First-principles data

r2SCAN run on Ca3ZnO4 in I-43m finished: magnetic moment = 0.00 μB per formula unit
PBEsol run on Nb3Se4 in P63/m finished: total magnetic moment per formula unit = 0.00 μB
r2SCAN run on RbHClF in R3m finished: magnetic moment = 0.00 μB per formula unit
r2SCAN run on MgPt2Ge in Cmcm finished: magnetic moment = 0.00 μB per formula unit
r2SCAN run on Al₄CoLa in Pmma finished: magnetic moment per formula unit = 0.00 μB
r2SCAN+U run on CrPdO₂ in R3̄m (remark: in its own antiferromagnetic order) finished: net moment = 0.00 μB/formula unit
r2SCAN+U run on Ra2SrMoO6 in I4/m finished: total magnetic moment per formula unit = 0.00 μB
PBE run on Ni₃Y₂CaSb₃ in Imm2 finished: total magnetic moment per formula unit = 0.00 μB
r2SCAN+U run on CrVO3F in P21 finished: magnetic moment = 4.00 μB per formula unit
PBEsol run on FeZrSb in P6₃mc (remark: other calculations of this phase find no net moment) finished: net moment per formula unit = 0.93 μB
PBE run on YTlO₂ in P6₃/mmc finished: total spin moment = 0.00 μB/formula unit
r2SCAN+rVV10 run on BaAs₂P in P1̄ finished: net magnetic moment = 0.00 μB per formula unit
r2SCAN run on SnIr₂SrSi in P4/nmm finished: magnetic moment per formula unit = 0.00 μB
revTPSS run on Ni₃Co₃Mn₂ in P4̄m2 (remark: another spin order may be lower) finished: net magnetic moment = 11.73 μB/formula unit
r2SCAN run on IrCeGe₃ in I4mm (remark: other calculations of this phase find no net moment) finished: magnetic moment = 0.69 μB per formula unit
r2SCAN run on NiHgO₃ in R3̄c finished: net magnetisation = 0.00 μB per formula unit